Within MACE-MPA-0 (machine-learned potential), CuNiMn$_2$Sb$_2$ (No. 115) is found to have a unit cell volume (6 atoms) of 108.6 Å³ and a volume per atom of 18.09 Å³.
Within r²SCAN+U, MnCu$_7$Lu$_{24}$O$_{48}$ (No. 2) is found to have a cell volume V of 977.6 Å³, a number of formula units Z of 1 and a volume per atom of 12.22 Å³.
V$_6$CN$_5$ (No. 164) was studied in HSE, where its cell volume V equals 102.1 Å³ and its number of formula units Z equals 1.
Within RPBE, CdBaAsF (No. 129) is found to have a volume of the unit cell of 202.5 Å³ and a number of formula units Z of 2.
NiLaGe$_3$ (No. 107) was studied in r²SCAN, where its volume of the unit cell (Z = 2) equals 188.0 Å³.
Ge$_2$BiSbTe$_5$ (No. 8) was studied in GGA-PBE, where its conventional cell volume equals 595.0 Å³ and its number of formula units Z equals 2.
Within MS-B86bl, CuHfSi$_2$ (No. 129) is found to have a unit cell volume (8 atoms) of 119.9 Å³ and a volume per atom of 14.99 Å³.
Within GGA-PBEsol, Nb2Zn (I4/mcm) is found to have a cell volume of 196.0 Å³, a number of formula units Z of 4 and a volume per atom of 16.33 Å³.
Ir$_2$B$_3$ (No. 194) was studied in r²SCAN, where its volume of the conventional unit cell equals 101.5 Å³ and its number of formula units Z equals 2.
M-TaYO$_4$ was studied in r²SCAN+SOC, where its unit cell volume equals 294.1 Å³ and its number of atoms in the cell equals 24.
InMoO2 (P21/m) was studied in r²SCAN+rVV10, where its cell volume (Z = 2) equals 107.3 Å³.
Al$_3$Co$_4$Ta (No. 123) was studied in LDA, where its cell volume equals 91.94 Å³ and its number of atoms in the cell equals 8.
ScLi$_4$F$_7$ (No. 216) was studied in r²SCAN, where its unit-cell volume equals 591.4 Å³ and its number of atoms in the cell equals 48.
Within GGA-PBEsol, Ir$_2$Hf (No. 227) is found to have a unit cell volume (Z = 8) of 392.3 Å³.
Within r²SCAN+D3(BJ), C$_{18}$H$_{12}$N$_2$Se$_2$ (No. 5) is found to have a volume of the unit cell (68 atoms) of 744.4 Å³ and a volume per atom of 10.95 Å³.
Within r²SCAN+rVV10, V$_2$Rh$_3$O$_{10}$ (No. 14) is found to have a conventional cell volume of 303.6 Å³, a number of formula units Z of 2 and a volume per atom of 10.12 Å³.